First-principles data

DFT-LDA gives V2NSb (space group P63/mmc, #194) a volume of the unit cell (8 atoms) of 101.9 Å³.